Crystal; Space group; System; Functional; Remark; Result
Cu2GaBS4; I-4, no. 82; chromium substitutional on copper, Wyck. 2a, frac. coords. 0 0 0; r²SCAN with HSE06 band edges; -; "transition level above valence band (-1/-2) 2.63 eV; transition level below conduction band (-1/-2) 0.45 eV"
Hf2ON2; P1; Nb on Hf's site, site 1a at 0.0 0.51 0.5; HSE06; further charges may be stable; "transition level above valence band (+1/0) 2.69 eV; transition level below conduction band (+1/0) 0.47 eV; transition level above valence band (0/-2) 3.09 eV; transition level below conduction band (0/-2) 0.08 eV"
Mg5CdS6; C2/m, no. 12; sulfur vacancy, on the 8j site with fractional coordinates 0.24, 0.17, 0.25; DD-RSH-CAM; further charges may be stable; "transition level above valence band (+2/0) 2.17 eV; transition level below conduction band (+2/0) 1.51 eV"
CsCdAsSe3; P21/c, no. 14; barium substitutional on cesium; HSE06; -; "transition level above valence band (+1/-1) 1.63 eV; transition level below conduction band (+1/-1) 1.20 eV"
alpha-As2Te3; C2/m, no. 12; tin substitutional on arsenic, lattice site 4i, frac. coords [0.29, 0, 0.86]; HSE06; -; "transition level above valence band (+1/0) 0.45 eV; transition level below conduction band (+1/0) 0.29 eV; transition level above valence band (0/-1) 0.48 eV; transition level below conduction band (0/-1) 0.26 eV"
Sm3Au3Bi4; I-43d, no. 220; native gold interstitial; DD-RSH-CAM; 4f levels left out; "transition level above valence band (+1/0) 0.60 eV; transition level below conduction band (+1/0) 0.00 eV"
δ-GaSe; P63mc, no. 186; bromine substitutional on selenium, Wyck. 2a, frac. coords. 0 0 0.36; HSE06; -; "transition level above valence band (+1/0) 1.30 eV; transition level below conduction band (+1/0) 0.56 eV; transition level above valence band (0/-1) 1.39 eV; transition level below conduction band (0/-1) 0.47 eV"
monoclinic HfO2; -; fluorine substitutional on oxygen adjacent to the hafnium vacancy; r²SCAN; "the host may rearrange around F_O–v_Hf(+2); a lower state of F_O–v_Hf(+2) may be missing; the host may rearrange around F_O–v_Hf(+1)"; transition level above valence band (+2/+1) -0.14 eV